Calculated properties

Within rVV10, Sc2PN (P4/mmm) is found to have a cell volume (4 atoms) of 61.90 Å³.